Computed values

compound; space group; functional; constant-pressure heat capacity Cp at 300 K computed with the r2SCAN functional [J/(mol K)]; lab value
Re4Os5B; P-6m2; r²SCAN, quasi-harmonic to first order, at constant pressure, with the electrons' part, if any; 231; -
Gd3GaO6; Cmc21; r²SCAN, quasi-harmonic to first order, at constant pressure, with the electrons' part, if any; 204; -
BeGa2O4; Pnma; r²SCAN, quasi-harmonic to first order, at constant pressure, with the electrons' part, if any; 119.7; -
BaMg2Si2O7; Pnma; r²SCAN, quasi-harmonic to first order, at constant pressure, with the electrons' part, if any; 210; -
perovskite GdVO3; -; r²SCAN, quasi-harmonic to first order, at constant pressure, with the electrons' part, if any; 101.0; heat capacity = 98.4 J/(mol K) (298 K)
SmCrTeO6; P-31c; r²SCAN, quasi-harmonic to first order, at constant pressure, with the electrons' part, if any; 165.6; -
cubic Cu3 Dy3 Sb4; I-43d; r²SCAN, quasi-harmonic to first order, at constant pressure, with the electrons' part, if any; 247; -
rhombohedral C2 Ti1 V2; R-3m; r²SCAN, quasi-harmonic to first order, at constant pressure, with the electrons' part, if any; 90.0; -
Co20Al3B6; Fm-3m; r²SCAN, quasi-harmonic to first order, at constant pressure, with the electrons' part, if any; 644; -
orthorhombic La1 Mn4 Si2; Cmmm; r²SCAN, quasi-harmonic to first order, at constant pressure, with the electrons' part, if any; 166.6; -
Ba3(AsO4)2; R-3m; r²SCAN, quasi-harmonic to first order, at constant pressure, with the electrons' part, if any; 261; heat capacity = 257.21 J/(mol K) (298.15 K)
trigonal Ca4 O9 Ta2; P-3c1; r²SCAN, quasi-harmonic to first order, at constant pressure, with the electrons' part, if any; 296; -